Calculated properties

Calculations on Ti4GaAlN2 (P-6m2) with optPBE-vdW yield a volume of the unit cell of 106.1 Å³, a number of formula units Z of 1 and a volume per atom of 13.26 Å³.

Calculations on Bi2ScO4Br (P4/mmm) with DFT (r2SCAN) yield a volume of the unit cell of 131.7 Å³ and a number of atoms in the cell of 8.

With DFT (r2SCAN), we obtain for TiMn (Pm-3m) a volume of the unit cell (2 atoms) of 27.78 Å³.

Calculations on MgCu2HfTe4 (I-42m) with r2SCAN+D3(BJ) yield a volume of the unit cell (Z = 2) of 469.4 Å³ and a volume per atom of 29.34 Å³.

Calculations on Ba2Hf2N3F3 (P4mm) with DFT (PBE) yield a volume of the unit cell of 174.9 Å³ and a number of atoms in the cell of 10.

Calculations on Cs3NaS (Pm-3m) with DFT (PBE) yield a volume of the unit cell of 324.8 Å³ and a number of atoms in the cell of 5.

With DFT (r2SCAN), we obtain for beta-dimagnesium silicide a volume of the unit cell (12 atoms) of 253.4 Å³ and a volume per atom of 21.12 Å³.

Calculations on PdAu2Zn2 (R-3m) with DFT (r2SCAN) yield a volume of the unit cell (hexagonal axes, Z = 3) of 231.9 Å³.

With PET-OMat-S (machine-learned potential), we obtain for Mg3SnSe4 (I-42m) a volume of the unit cell (Z = 2) of 475.3 Å³.

With PBE+U, we obtain for V7TlO12 (C2/m) a volume of the unit cell of 439.6 Å³, a number of atoms in the cell of 40 and a volume per atom of 10.99 Å³.

With hybrid DFT (HSE06), we obtain for Zr4ZnCdO (P-1) a volume of the unit cell (Z = 2) of 259.0 Å³ and a volume per atom of 18.50 Å³.

Calculations on Sc3In3AlN7 (R3m) with MACE-MPA-0 (machine-learned potential) yield a volume of the unit cell (hexagonal axes, 42 atoms) of 492.0 Å³.

Calculations on CdN4 (C2/m) with DFT (PBEsol) yield a volume of the unit cell (10 atoms) of 108.3 Å³ and a volume per atom of 10.83 Å³.

Calculations on InGeS3 (P-31m) with DFT (LDA) yield a volume of the unit cell (10 atoms) of 220.8 Å³.

Calculations on Au2ZnGa3 (P-4m2) with DFT (PBEsol) yield a volume of the unit cell of 110.8 Å³, a number of formula units Z of 1 and a volume per atom of 18.46 Å³.

Calculations on SrCu4Sb4 (I4/m) with hybrid DFT (HSE06) yield a volume of the unit cell of 416.1 Å³ and a number of formula units Z of 2.